| Crystal | Symmetry | Case | Functional | Remark | Result | experiment |
|---|---|---|---|---|---|---|
| trigonal NiRbAsF6 | #143 | - | r²SCAN+U | - | energy above hull 135 meV/atom; density 3.61 g/cm³ | - |
| CaF2 (110) [Fm-3m]/MgAs4 (100) [P41212] heterojunction | - | - | r²SCAN+rVV10 with HSE06 band edges | - | valence offset (film less substrate) -4.80 eV; conduction offset (film less substrate) 3.29 eV | - |
| PtTa2Te2Se4 | C2/m | - | optPBE-vdW | - | density of states within about 0.4 eV of the Fermi level 0.189 states/eV per atom | - |
| tetragonal Sn4Cu | #123 | - | r²SCAN | - | shear modulus 13.8 GPa; Young's modulus 38.5 GPa; Poisson ratio 0.39; density 7.19 g/cm³; hydrostatic bulk modulus 60.1 GPa; universal anisotropy index 3.6 | - |
| tetragonal SnIn2S | #122 | +2.25% uniaxial strain parallel to [110] | r²SCAN | - | lowest optical phonon at the zone centre (negative if imaginary) 43.06 cm⁻¹ | - |
| tetragonal WZrO4 | #141 | - | r²SCAN+U | - | compliances at 0 K (S11 + S12) 1.59 1/TPa; compliances at 0 K (S13) -0.36 1/TPa; compliances at 0 K (S33) 1.94 1/TPa | - |
| orthorhombic Al6PdRh5 | #71 | - | r²SCAN | - | volume 13.4 Å³ per atom | - |
| tetragonal GaIn4P4As | #119 | - | GFN1-xTB (tight binding) | - | shear modulus (Hill average) 24.94 GPa; Young's modulus (Hill average) 66.54 GPa; elastic constant C11 105.7 GPa; elastic constant C12 37.89 GPa; elastic constant C13 55.46 GPa; elastic constant C33 91.13 GPa | - |
| triclinic IrPdAg2F8 | #2 | - | r²SCAN | - | distance to the next valence band of its spin 0.00 eV | - |
| rhombohedral AgAl3B4O12(10-11) | #155 | terminated by O over O and Al and, on the other side, terminated by O over O and B | r²SCAN | - | mean surface energy 0.69 J/m²; mean tensile surface stress averaged over directions 2.6 N/m | - |
| hexagonal PbK2O3 | #193 | - | r²SCAN | - | electron Frohlich coupling 1.64; electron polaron binding 87 meV; electron polaron mass 0.55 m_e; mean longitudinal polar phonon 52 meV | - |
| La2Ir4Ge3Sb | P-4m2 | - | r²SCAN | - | shear modulus 61.5 GPa; Young's modulus 163 GPa; Poisson ratio 0.33; density 11.8 g/cm³; hydrostatic bulk modulus 157 GPa; universal anisotropy index 0.07 | - |
| trigonal PuMnBaO6 | #163 | - | r²SCAN | - | net moment 0.56 μB per atom | - |
| AuAsO4 | I-4 | - | HSE | - | theoretical band gap 3.73 eV | - |
| triclinic C12H12O7 | #2 | - | r²SCAN+rVV10 | - | energy above hull 213 meV/atom; cohesive energy 5.01 eV/atom; density 1.64 g/cm³ | - |
| ZrPtGe (100) [Pnma]/Ir3Si (110) [I4/mcm] stack | - | - | r²SCAN+rVV10 | - | work of separation 5.70 J/m²; shortest distance across 2.44 Å; contact potential -1.68 eV | - |
| monoclinic Ni3Co2Fe5 | #12 | - | r²SCAN | - | plasma frequency 6.15 eV; rms Fermi velocity 5.40 ×10⁵ m/s; resistivity times mean free path 10.8 ×10⁻¹⁶ Ω m²; lowest plasma frequency 5.98 eV; highest plasma frequency 6.29 eV; resistivity times mean free path along best axis 9.42 ×10⁻¹⁶ Ω m² | - |
| tetragonal Ni9NdSi2 | #141 | - | r²SCAN | - | resistivity times mean free path along worst axis 25.0 ×10⁻¹⁶ Ω m² | - |
| tetragonal CuPd2Fe | #123 | - | r²SCAN+rVV10 | - | net moment 0.94 μB per atom | - |
| orthorhombic Pd4Ba4Te3Se | #44 | - | r²SCAN+SOC | doubtful: the gap is so narrow that the bands may be crossed or inverted | theoretical band gap 0.14 eV | - |
| rhombohedral SnSi4Ge5 | #160 | - | DFT-LDA | - | density of states within about 0.2 eV of the Fermi level 0.053 states/eV per atom | - |
| monoclinic LiCm2RuO6 | #14 | - | r²SCAN | - | volume 11.8 Å³ per atom | - |
| tetragonal PdRb2CsF5 | #127 | - | r²SCAN | - | rms displacement at 298 K (F, c) 0.170 Å; rms displacement at 298 K (F, perpendicular to c) 0.165 Å | - |
| cubic Rh6Ti2B | #225 | - | r²SCAN | - | field gradient Vzz (Ti) 0.00 ×10²¹ V/m²; field gradient Vzz (Rh) -3.06 ×10²¹ V/m²; field gradient's asymmetry (Rh) 0.00; field gradient Vzz (B) 0.00 ×10²¹ V/m² | - |
| monoclinic In2Ag3Au4 | #12 | - | GGA-PBEsol | - | density of states within about 0.2 eV of the Fermi level 0.295 states/eV per atom | - |
| orthorhombic Hf3CBi | #63 | - | r²SCAN | - | unscreened plasma energy of free electrons 3.24 eV; least unscreened plasma energy over polarisations 2.68 eV; lowest plasmon 18.31 eV; sunlight absorbed by an opaque piece 48 %; daylight through a 10 nm film 33 %; width of hyperbolic range 0.00 eV | - |
| tetragonal Ru4TaTi5 | #123 | - | r²SCAN | - | bulk modulus 209 GPa | - |
| monoclinic ZrO2 | #14 | - | r²SCAN+D3(BJ) | doubtful: it includes the strain energy of another functional's geometry | energy of formation -3.78 eV per atom | formation enthalpy -258.1 kcal/mol, or -3.731 eV/atom (monoclinic) |
| tetragonal Co2Si3P | #115 | - | r²SCAN | - | shear modulus 65.7 GPa; Young's modulus 175 GPa; Poisson ratio 0.34; density 5.21 g/cm³; hydrostatic bulk modulus 178 GPa; universal anisotropy index 0.67 | - |
| tetragonal SiO2 | #122 | - | r²SCAN | - | electronic permittivity by r2SCAN 2.15 | SiO2 (α-quartz, P3121): electronic permittivity 2.4 |
| trigonal Er2O2Se | #164 | CB electrons | r²SCAN+SOC | - | highest power factor over relaxation time (300 K) 7.6 ×10¹⁰ W/(m K² s); highest power factor over relaxation time (600 K) 24 ×10¹⁰ W/(m K² s); highest power factor over relaxation time (900 K) 42 ×10¹⁰ W/(m K² s) | - |
| Nb5Mo5Si6 | Cm | - | r²SCAN | - | electrons per atom (filled shells, Nb 4d) 4.4; band centre from the Fermi level (filled shells, Nb 4d) -2.70 eV; electrons per atom (filled shells, Mo 4d) 5.4; band centre from the Fermi level (filled shells, Mo 4d) -2.68 eV; electrons per atom (filled shells, Si 3p) 2.8; band centre from the Fermi level (filled shells, Si 3p) -3.99 eV | - |